With PET-OMAD-S (machine-learned potential), we obtain for ordered SrTe₀.₅S₀.₅ (space group P4/mmm) a v_t (polycrystal) of 2.443 km/s and a θ_D from the mean sound velocity of 255.7 K.

Calculations on VCr₃ (space group Fm3̄m) with PBEsol yield a v_t (polycrystal) of 3.800 km/s and a θ_D from the mean sound velocity of 561.2 K.